r2SCAN+rVV10 predicts that Fe<sub>5</sub>NiGa<sub>2</sub> (I4/mmm) (-3% biaxial strain in the (100) plane) has a DOS within ~0.2 eV of E<sub>F</sub> of 0.502 states/eV per atom, an electron spin polarization in an energy window around E<sub>F</sub> of -62.80 %, a maximum spin magnetic moment on a single atom of 2.632 μB, a strain-induced change in total energy of 27.71 meV/atom and a mean in-plane normal stress in the tension-positive convention of -13.13 GPa.
r2SCAN meta-GGA predicts that a (100)-oriented Co<sub>2</sub>PtNi<sub>8</sub> surface (C2/m) (12.3 Å film) has a DOS within ~0.2 eV of E<sub>F</sub> of 1.067 states/eV per atom, an electron spin polarization in an energy window around E<sub>F</sub> of -72.34 % and a maximum spin magnetic moment on a single atom of 2.193 μB.